{"formula": "Li5Rh3In8", "sg": "Pm-3m", "case": "(110) surface", "xc": "DFT-r2SCAN", "adsorption energy of intact CO2 (r²SCAN) [eV]": -0.93}